DFT results

formula & functional & remark & result \\
\hline
orthorhombic SrZrO3 (001) with a cubic BeS (110) overlayer & r2SCAN+rVV10 & - & separation work 2.04 J/m2; minimum distance across the interface d_min 1.56 Å; interfacial dipole 2.34 eV \\
orthorhombic Sb2Se3 (100) with a D03 Fe3Si (110) overlayer & r2SCAN+rVV10 & this method failed a lab check: work of separation & separation work 1.79 J/m2 \\
R-3 In6WO12(0001) on P3121 AlAsO4(0001) & r2SCAN+rVV10 & - & separation work 1.35 J/m2; minimum distance across the interface d_min 1.72 Å; interfacial dipole -1.38 eV \\
monoclinic Al2O3 (100) with a cubic CdTe (100) overlayer & r2SCAN+rVV10 & - & separation work 0.303 J/m2; minimum distance across the interface d_min 2.68 Å; interfacial dipole 0.656 eV \\